First-principles data

Task: estimate the r2SCAN+U result for iron tungsten oxide (FeWO4) [Pbcn, orthorhombic].
Answer: cell volume 272.9 Å³, number of formula units Z 4 and volume per atom 11.37 Å³

Q: What does r²SCAN give for gallium tantalum selenide (GaTa3Se6) [P6322, hexagonal]?
A: The volume of the conventional unit cell (20 atoms) is 482.8 Å³.

Q: What does PBEsol give for intermetallic Pd7Sn4Pb4 [Pm, monoclinic]?
A: The volume of the unit cell is 310.0 Å³ and the number of formula units Z is 1.

Task: estimate the PET-OMAD-S (machine-learned potential) result for Ba2SrAl2As4 [C2/m].
Answer: cell volume 493.1 Å³, number of formula units Z 2 and volume per atom 27.39 Å³

Task: estimate the PBE+D3(BJ) result for Fe4S3Te [P4mm, tetragonal].
Answer: volume of the conventional unit cell 132.9 Å³, number of formula units Z 1 and volume per atom 16.62 Å³

Q: What does PBEsol give for ZnCd4Se2Te3 [Cm]?
A: The volume of the unit cell is 606.5 Å³ and the number of formula units Z is 2.

Q: What does HSE06 give for BaPtTeO6 [P312, trigonal]?
A: The unit-cell volume (Z = 1) is 138.2 Å³ and the volume per atom is 15.35 Å³.

Q: What does PBEsol give for PbZn3S3Te [R3m, rhombohedral]?
A: The cell volume (hexagonal axes) is 567.8 Å³ and the number of atoms in the cell is 24.

Q: What does SCAN give for barium zirconium sulfide (Ba2ZrS4) [I4/mmm, tetragonal]?
A: The unit-cell volume (14 atoms) is 391.6 Å³.

Task: estimate the r²SCAN result for zinc lead sulfide (ZnPbS2) [P4mm, tetragonal].
Answer: volume of the conventional unit cell 93.68 Å³ and number of atoms in the cell 4

Q: What does PBEsol give for NaGaCl3Br [Cc, monoclinic]?
A: The cell volume (Z = 4) is 710.7 Å³.

Q: What does PBE give for half-Heusler LiZnAs?
A: The unit cell volume is 212.8 Å³ and the number of atoms in the cell is 12.

Task: estimate the HSE06 result for AgCuHgGeS4 [I-4, tetragonal].
Answer: cell volume V 346.7 Å³, number of atoms in the cell 16 and volume per atom 21.67 Å³

Q: What does HSE06 give for La2Y4SnSiC2 [I4/mmm, tetragonal]?
A: The volume of the conventional unit cell is 488.5 Å³ and the number of atoms in the cell is 20.

Q: What does MACE-MPA-0 (machine-learned potential) give for Al2Rh [P4/mmm]?
A: The volume of the conventional unit cell (Z = 1) is 50.55 Å³.

Q: What does Tersoff (force field) give for Ge5Si3 [Pm]?
A: The conventional cell volume is 172.8 Å³ and the number of formula units Z is 1.

Q: What does r²SCAN give for Ru3Al5 [P-6m2]?
A: The volume of the unit cell is 115.6 Å³ and the number of atoms in the cell is 8.

Q: What does r2SCAN+rVV10 give for In3P2Sb [I-4m2, tetragonal]?
A: The conventional cell volume is 340.2 Å³, the number of atoms in the cell is 12 and the volume per atom is 28.35 Å³.

Task: estimate the MACE-MPA-0 (machine-learned potential) result for Ca9Te2Se [C2/m, monoclinic].
Answer: unit-cell volume 940.8 Å³ and number of formula units Z 2

Task: estimate the PET-MAD-S 1.6 (machine-learned potential) result for intermetallic Ta2WRu3 [Amm2, orthorhombic].
Answer: unit cell volume (Z = 2) 186.2 Å³

Task: estimate the r²SCAN result for strontium calcium indium nitride (SrCa2In2N4) [P-3m1, trigonal].
Answer: volume of the unit cell (9 atoms) 155.1 Å³ and volume per atom 17.23 Å³

Task: estimate the r2SCANh result for Ag16Zn8SbSi7O32 [P1, triclinic].
Answer: unit cell volume 845.4 Å³, number of atoms in the cell 64 and volume per atom 13.21 Å³

Q: What does PET-OMat-S (machine-learned potential) give for orthorhombic CaVO3?
A: The volume of the unit cell is 225.1 Å³ and the number of atoms in the cell is 20.

Task: estimate the r²SCAN result for BaP2O6 [I-42d, tetragonal].
Answer: unit cell volume (36 atoms) 520.6 Å³

Q: What does PBEsol give for D023 TiAl3?
A: The unit cell volume is 246.9 Å³ and the number of formula units Z is 4.

Task: estimate the MACE-MPA-0 (machine-learned potential) result for intermetallic W4Cr3 [C2/m, monoclinic].
Answer: unit-cell volume (14 atoms) 201.3 Å³

Task: estimate the PBEsol result for hafnium molybdenum vanadium oxide (HfMo2VO8) [P-4m2, tetragonal] (remark: doubtful).
Answer: unit cell volume 137.7 Å³ and number of atoms in the cell 12

Task: estimate the PBE result for intermetallic Ni2AgSn2 [I41/amd, tetragonal].
Answer: unit cell volume (Z = 4) 372.8 Å³

Q: What does GFN1-xTB (tight binding) give for CSi3 [R-3m]?
A: The unit cell volume (hexagonal axes) is 206.8 Å³ and the number of atoms in the cell is 12.

Q: What does r²SCAN give for Na7LiGe2O8 [P1]?
A: The conventional cell volume is 233.1 Å³, the number of atoms in the cell is 18 and the volume per atom is 12.95 Å³.

Q: What does r2SCAN+rVV10 give for potassium palladium plutonium selenide (KPdPuSe3) [Cmcm, orthorhombic]?
A: The volume of the unit cell is 619.0 Å³ and the number of atoms in the cell is 24.

Q: What does r²SCAN give for YSc5 [R32]?
A: The unit cell volume (hexagonal axes, Z = 3) is 474.5 Å³.